r²SCAN+rVV10 run on cubic Rb2NaFeCl6 in Fm-3m, no. 225 finished: unit cell volume = 1031 Å³, number of atoms in the cell = 40
DFT-r2SCAN run on cubic Li4HF3 in Pm-3m, no. 221 finished: unit cell volume (8 atoms) = 63.91 Å³
DFT-PBE run on orthorhombic TaW2B4 in Immm, no. 71 finished: unit cell volume (Z = 2) = 139.0 Å³, volume per atom = 9.930 Å³
PET-OMAD-S (machine-learned potential) run on monoclinic Sc4Ga7Si in Cm, no. 8 finished: unit cell volume = 421.8 Å³, number of atoms in the cell = 24
MACE-MPA-0 (machine-learned potential) run on VSe in P63/mmc (remark: not the ground state) finished: unit cell volume = 71.74 Å³, number of formula units Z = 2
DFT-r2SCAN run on tetragonal Mn3Co4Pb in P4/mmm, no. 123 finished: unit cell volume (8 atoms) = 103.4 Å³
DFT-PBEsol run on trigonal PbIrPAs in P3m1, no. 156 finished: unit cell volume = 95.32 Å³, number of formula units Z = 1
r²SCAN+rVV10 run on orthorhombic CsPdSn in Pnma, no. 62 finished: unit cell volume (Z = 4) = 394.3 Å³
PBE+D3 run on orthorhombic Fe4O5 in Cmcm, no. 63 (remark: D3 may have made this false) finished: unit cell volume (Z = 4) = 359.3 Å³
MACE-MPA-0 (machine-learned potential) run on monoclinic InAl3N2As2 in Cm, no. 8 (remark: doubtful: it relaxed to a cell whose proportions differ from the given one's by over 8%) finished: unit cell volume = 269.1 Å³, number of formula units Z = 2
r²SCAN+rVV10 run on orthorhombic Na2CdTe2 in Ibam, no. 72 finished: unit cell volume (20 atoms) = 613.4 Å³
PET-OMat-S (machine-learned potential) run on full-Heusler TiFe2Sn finished: unit cell volume = 220.8 Å³, number of formula units Z = 4
r²SCAN+rVV10 run on rhombohedral Sr2Pb(PO4)2 in R3m, no. 160 finished: unit cell volume (hexagonal axes) = 502.3 Å³, number of formula units Z = 3
DFT-r2SCAN run on Ru3Zn2Al2 in I4/mmm finished: unit cell volume (14 atoms) = 187.9 Å³
r²SCAN+rVV10 run on CoAl2 in P-62m finished: unit cell volume = 114.2 Å³, number of formula units Z = 3, volume per atom = 12.68 Å³
PET-OMAD-S (machine-learned potential) run on CdI2-type palladium ditelluride finished: unit cell volume (Z = 1) = 71.26 Å³, volume per atom = 23.75 Å³
PBE+U run on Ir3NiO6 in Cmmm finished: unit cell volume (20 atoms) = 230.2 Å³
PBE+D3(BJ) run on cubic Cd4SnSiO8 in F-43m, no. 216 finished: unit cell volume (56 atoms) = 727.9 Å³, volume per atom = 13.00 Å³
r²SCAN+U run on trigonal Ra3CoTa2O9 in P-3m1, no. 164 finished: unit cell volume = 214.5 Å³, number of formula units Z = 1
DFT-r2SCAN run on PdPt2Al in P4/mmm finished: unit cell volume (Z = 1) = 58.61 Å³
PET-OMAD-S (machine-learned potential) run on Pb4GeCSn2 in R3m finished: unit cell volume (hexagonal axes) = 755.6 Å³, number of formula units Z = 3
DFT-PBE run on molybdomenite (lead(II) selenite) finished: unit cell volume = 169.0 Å³, number of formula units Z = 2
DFT-r2SCAN run on triclinic Cs3Cu6Ti2ReTe4Se8 in P1, no. 1 finished: unit cell volume (24 atoms) = 765.4 Å³
DFT-r2SCAN run on monoclinic Mg6TeS5 in Cm, no. 8 finished: unit cell volume = 582.4 Å³, number of formula units Z = 2, volume per atom = 24.27 Å³